Simulation summary

DFT (r2SCAN) predicts that B and Sr on each other's sites in B1 O3 P1 Sr3 [#194] (charge: 0) (remark: ends as another defect, in which an exchanged atom lies far from the site that it was given) has a formation energy of a close antisite pair of 6.03 eV.